Compound & Space group & Functional & Remark & Result \\
\hline
GeSiC2 & R3m & PET-OMat-S (machine-learned potential) & - & conventional cell volume (hexagonal axes, 12 atoms) 135.8 Å³ \\
KHSe & R3m, No. 160 & r²SCAN+rVV10 & - & conventional cell volume (hexagonal axes, 9 atoms) 223.8 Å³ \\
CsNa$_{2}$Au$_{3}$Sb$_{2}$ & R$\bar{3}$m, No. 166 & hybrid DFT (HSE06) & - & conventional cell volume (hexagonal axes, Z = 3) 698.6 Å³ \\
PtO & Pmmm, No. 47 & DFT (r2SCAN) & - & conventional cell volume 210.1 Å³; number of formula units Z 8 \\
ScHf(CN$_{2}$)$_{2}$N & P$\bar{1}$, No. 2 & r²SCAN+rVV10 & - & conventional cell volume 717.1 Å³; number of formula units Z 6 \\
CsCuCl$_{2}$Br & Cmcm, No. 63 & PET-OMat-S (machine-learned potential) & - & conventional cell volume (Z = 4) 617.5 Å³; volume per atom 30.87 Å³ \\
Hf$_{3}$Mo$_{2}$WC$_{3}$N$_{3}$ & P31m, No. 157 & DFT (PBEsol) & - & conventional cell volume (Z = 1) 131.5 Å³ \\
Ni5FeO6 & C2/m & r²SCAN+U & - & conventional cell volume (24 atoms) 223.7 Å³; volume per atom 9.320 Å³ \\
Zr$_{3}$Os$_{4}$Si$_{2}$ & P$\bar{6}$2m, No. 189 & DFT (PBE) & - & conventional cell volume (Z = 1) 150.0 Å³; volume per atom 16.67 Å³ \\
Mn3Ni & P63/mmc & DFT (r2SCAN) & - & conventional cell volume 103.8 Å³; number of formula units Z 2 \\
Y$_{3}$Co$_{7}$Au$_{2}$ & R$\bar{3}$m, No. 166 & hybrid DFT (HSE06) & doubtful & conventional cell volume (hexagonal axes, 36 atoms) 619.6 Å³ \\
CdAl & R$\bar{3}$m, No. 166 & DFT (PBEsol) & - & conventional cell volume (hexagonal axes) 113.0 Å³; number of formula units Z 3; volume per atom 18.83 Å³ \\